Compound	Symmetry	Method	Result
In5Ga2Sn4	C2/m	r2SCAN	energy above the ground-state hull 94 meV/atom; crystal binding energy relative to isolated atoms 2.70 eV/atom; density of states at the Fermi energy 0.42 per eV per atom; bare electronic specific heat coefficient γ 10.9 mJ/(mol K²); density 6.97 g cm⁻³; ΔHf (incl. SOC) 0.096 eV/atom
TiNi5Zn2	I4/mmm	r2SCAN	energy above the ground-state hull 32 meV/atom; crystal binding energy relative to isolated atoms 4.19 eV/atom; density of states at the Fermi energy 0.65 per eV per atom; bare electronic specific heat coefficient γ 12.24 mJ/(mol K²); density 8.52 g cm⁻³
Y3Sc	Pmm2	r2SCAN	energy above the ground-state hull 35 meV/atom; crystal binding energy relative to isolated atoms 4.06 eV/atom; density of states at the Fermi energy 0.89 per eV per atom; bare electronic specific heat coefficient γ 8.36 mJ/(mol K²); density 4.11 g cm⁻³
Pd6AuTe	Fm-3m	r2SCAN	energy above the ground-state hull 34 meV/atom; crystal binding energy relative to isolated atoms 3.94 eV/atom; density of states at the Fermi energy 0.84 per eV per atom; bare electronic specific heat coefficient γ 15.84 mJ/(mol K²); density 12.48 g cm⁻³; ΔHf (incl. SOC) -0.146 eV/atom
ScNiRhAl	F-43m	r2SCAN	energy above the ground-state hull 50 meV/atom; crystal binding energy relative to isolated atoms 5.27 eV/atom; density of states at the Fermi energy 0.67 per eV per atom; bare electronic specific heat coefficient γ 6.32 mJ/(mol K²); density 6.79 g cm⁻³
VMoRh2	Cmmm	r2SCAN	energy above the ground-state hull 43 meV/atom; crystal binding energy relative to isolated atoms 5.58 eV/atom; density of states at the Fermi energy 0.80 per eV per atom; bare electronic specific heat coefficient γ 7.56 mJ/(mol K²); density 10.47 g cm⁻³
BaCu2Zn3	Cmcm	r2SCAN	energy above the ground-state hull 0.0 meV/atom; crystal binding energy relative to isolated atoms 2.56 eV/atom; density of states at the Fermi energy 0.48 per eV per atom; bare electronic specific heat coefficient γ 6.72 mJ/(mol K²); density 6.89 g cm⁻³
Zr3Mn2Al	P4/mmm	r2SCAN	energy above the ground-state hull 112 meV/atom; crystal binding energy relative to isolated atoms 4.70 eV/atom; density of states at the Fermi energy 0.67 per eV per atom; bare electronic specific heat coefficient γ 9.42 mJ/(mol K²); density 5.97 g cm⁻³
Pd6GaSe2	I4mm	r2SCAN	energy above the ground-state hull 35 meV/atom; crystal binding energy relative to isolated atoms 3.98 eV/atom; density of states at the Fermi energy 0.44 per eV per atom; bare electronic specific heat coefficient γ 9.27 mJ/(mol K²); density 9.38 g cm⁻³
Hf3SiC	Cmcm	r2SCAN	energy above the ground-state hull 40 meV/atom; crystal binding energy relative to isolated atoms 7.14 eV/atom; density of states at the Fermi energy 0.47 per eV per atom; bare electronic specific heat coefficient γ 5.60 mJ/(mol K²); density 11.65 g cm⁻³; ΔHf (incl. SOC) -0.873 eV/atom
CoPd	R-3m	r2SCAN	energy above the ground-state hull 128 meV/atom; crystal binding energy relative to isolated atoms 4.30 eV/atom; density of states at the Fermi energy 1.07 per eV per atom; bare electronic specific heat coefficient γ 5.04 mJ/(mol K²); density 10.48 g cm⁻³
Na3Cd2PtO6	C2/m	r2SCAN	energy above the ground-state hull 0.0 meV/atom; crystal binding energy relative to isolated atoms 3.64 eV/atom; density of states at the Fermi energy 0.38 per eV per atom; bare electronic specific heat coefficient γ 10.8 mJ/(mol K²); density 6.58 g cm⁻³; ΔHf (incl. SOC) -1.312 eV/atom